DFT results

According to r2SCAN+rVV10, MgSb [Pbca] has an electron effective mass m* of 0.34 mₑ.

According to r2SCAN+rVV10, K2PtTeS [Imm2] has an electron effective mass m* of 0.55 mₑ.

At the r2SCAN+rVV10 level, AgBa2N [R3m, no. 160] shows an electron effective mass m* of 0.31 mₑ.

According to PBEsol, ordered Hf0.5Zr0.5GeO4 [I-4m2, no. 119] has an electron effective mass m* of 0.49 mₑ.

At the r2SCAN+U level, NpFeCa2O6 [P-1, no. 2] shows an electron effective mass m* of 7.20 mₑ.

According to r2SCAN, HP-KB3O5 [C2/c, no. 15] has an electron effective mass m* of 0.66 mₑ.

According to rMS-RPBEl, ordered Mg0.25Cd0.5Zn0.25O [Pm, no. 6] has an electron effective mass m* of 0.17 mₑ.

At the r2SCAN level, thortveitite-type Cd2As2O7 [C2/m] shows an electron effective mass m* of 0.31 mₑ.